DFT results

formula  space group  case  functional  remark  result
orthorhombic NiSeO$_3$ (nickel selenite)  #62  -1.5% isotropic strain within the (001) plane  MACE-MPA-0 (machine-learned potential)  not the ground state  mean atomic volume 11.3 Å³ per atom
monoclinic Rb$_2$PbZn$_2$S$_4$  #12  -  r2SCAN+SOC  -  r²SCAN bandgap including SOC 1.67 eV
tetragonal AmIF  #129  -  r2SCAN+rVV10  -  elastic modulus c$_{11}$ 71.7 GPa; elastic modulus c$_{12}$ 22.9 GPa; elastic modulus c$_{13}$ 23.2 GPa; elastic modulus c$_{33}$ 18.9 GPa; elastic modulus c$_{44}$ 23.3 GPa; elastic modulus c$_{66}$ 27.2 GPa
ZrTaC2  P-3m1  -  r²SCAN  -  formation energy from the elements -0.91 eV/atom
cubic Li$_2$AuGe  #216  -  r²SCAN  -  450 nm reflectance 20 %; 550 nm reflectance 52 %; 633 nm reflectance 79 %; 650 nm reflectance 81 %
monoclinic HfO2  P21/c  In on Hf's site next to Sc on Hf's site  HSE  shallow levels aren't counted  lowest charge at which the defect is stable -2 e
cubic IrPSe  #198  -  r²SCAN  -  first-order pressure coefficient of the electronic gap -11.9 meV/GPa; calculated dE_g/d ln V 2.22 eV; calculated dE_g^dir/d ln V -2.34 eV; modulus of hydrostatic compression 187 GPa
trigonal CsAu$_3$S$_2$  #164  -  WC  -  calculated lowest direct bandgap 2.517 eV
trigonal Ba$_3$InZr$_2$O$_9$  #164  -  HSE  -  calculated band gap E$_g$ 0.00 eV
trigonal SrIr$_2$O$_6$  #162  -  MACE-MPA-0 (machine-learned potential)  -  lowest optical-branch frequency at the BZ center (negative for an imaginary mode) 94.70 cm-1
orthorhombic Ag$_2$PSe$_4$  #63  -  r²SCAN  -  Ag 4d contribution to N(E$_F$) in states per eV per Ag atom 0.20; P 3p contribution to N(E$_F$) in states per eV per P atom 0.026; Se 4p contribution to N(E$_F$) in states per eV per Se atom 0.83
Pt3SnBi2  Cmcm  (110) surface, slab: large  RPBE  -  oxygen adsorption energy calculated with the RPBE functional 1.19 eV; ΔE$_{ads}$(OH) at the RPBE level 0.05 eV; E$_{ads}$(O) − E$_{ads}$(OH) (RPBE) 1.14 eV